{"formula": "TiV2PtN", "sg": "P4/mmm", "xc": "DFT (r2SCAN)", "d ln μ/d ln V of the magnetic moment μ": 1.89, "bulk modulus [GPa]": 218}